Formula  Space group  System  Method  Remark  Result
γ′-Pt3Al  -  +1.6% biaxial strain in (110), no Poisson relaxation  r2SCAN meta-GGA  -  calculated band gap 0.00 eV
orthorhombic In2TiO3  Pnma  -  r2SCAN+U  -  energy above hull 119 meV/atom; density 5.04 g/cm³
largely disordered Mg on amorphous ZrO2 with 4.5 O/nm² between them  -  -  r2SCAN with HSE06 band edges  a learned potential made the glass; doubtful  hole barrier 4.464 eV
Ta2WB2  P4/mbm  (100) surface  r2SCAN meta-GGA  -  work function 4.28 eV
trigonal ordered LiNbSe1.5Te0.5  P3m1  -  MS2  -  formation energy -1.03 eV/atom
monoclinic SrAuSbSe3  P21/m  strontium-site yttrium, 1 out of 4  MACE-MPA-0 (machine-learned potential)  -  substitution energy 0.07 eV
rhombohedral CaHfO3  R-3c  -  r2SCAN meta-GGA  has imaginary modes  most imaginary phonon frequency -125 cm-1; highest phonon frequency 816 cm-1
PdSe(001) with a LaOCl(001) overlayer  -  -  r2SCAN+rVV10 with HSE06 band edges  -  valence offset (film less substrate) -2.71 eV; conduction offset (film less substrate) 1.98 eV
orthorhombic ordered Cd0.5Hg0.25Mg0.25Se  Pmm2  -  evGW0@r2SCAN  -  calculated smallest direct gap 1.469 eV
LiBaMg2AlSi3O10F2  P1  -  r2SCAN shifted to the HSE06 gap  -  onset of direct absorption at 1 per μm 7.21 eV; calculated onset above band gap 0.88 eV; onset of direct absorption at 10 per μm 8.29 eV; direct absorption at 589 nm 0.00 per μm; efficiency of an ideal solar cell 0.5 μm thick by direct absorption 0.0 %
NiCu2Zn  P4/mmm  -  r2SCAN meta-GGA  -  density 9.07 g/cm³; energy above competing phases 5 meV/atom; cohesive energy 3.59 eV/atom; states at Fermi level 0.25 per eV per atom
monoclinic YMoN3  P21/m  -  r2SCAN meta-GGA  -  energy above hull 17 meV/atom; cohesive energy 5.92 eV/atom; density 4.91 g/cm³